Simulation summary

Cd2I3 (space group P-3m1) was studied in r²SCAN+rVV10, where its crystal density equals 5.54 g/cm^3, its energy relative to the most stable decomposition products equals 22 meV atom⁻¹ and its cohesive energy equals 2.02 eV/atom.
Within r2SCAN, Cu3Ir4 (space group I4/mmm) is found to have a crystal density of 17.16 g/cm^3, an average nearest-neighbor distance ⟨dNN⟩ of 2.606 Å, a length of lattice vector a of 2.714 Å, a cell parameter along the c axis of 25.22 Å and an average distance from the Cu site to its 12 nearest neighbors of 2.641 Å.
Within r2SCAN, ZnO (zinc oxide) (space group Pmmn) is found to have a crystal density of 6.10 g/cm^3, an energy relative to the most stable decomposition products of 89 meV atom⁻¹ and a cohesive energy of 3.70 eV/atom. In the lab, ZnO (P63mc) shows a cohesive energy of 174 kcal/mol (four-coordinate structure). In the lab, ZnO (hexagonal, P63mc) shows a density of 5606 kg/m³ (293 K).
Within r2SCAN, Ti2VCoZnSi (space group P4/nmm) is found to have a crystal density of 6.02 g/cm^3, an energy relative to the most stable decomposition products of 115 meV atom⁻¹, a cohesive energy of 4.57 eV/atom and an electronic DOS g(EF) of 0.29 per eV per atom.